First-principles data

| formula | space group | system | theory | remark | result |
|---|---|---|---|---|---|
| monoclinic InTeSe | P2_1/c | - | r2SCAN+rVV10 | - | calculated band gap of the monolayer 1.66 eV; calculated monolayer direct band gap 1.68 eV; calculated Eg (monolayer, with SOC) 1.65 eV |
| orthorhombic thorium ditelluride (ThTe2) | Pnma | - | r2SCAN | - | bulk elastic modulus 41 GPa |
| monoclinic RbTlZrTe3 | P2_1/m | - | r2SCAN+rVV10 | - | cell volume per atom 35.1 Å^3/atom |
| gamma-dicalcium germanate | - | holmium dopant on a calcium site, Wyckoff position 4c at (0.22, 0.25, 0.49), growth conditions giving the defect its lowest formation energy | r2SCAN with HSE06 band edges | further charges may be stable | formation energy (charge +1, Fermi level at VBM) -3.42 eV; formation energy (charge -1, Fermi level at VBM) 6.91 eV |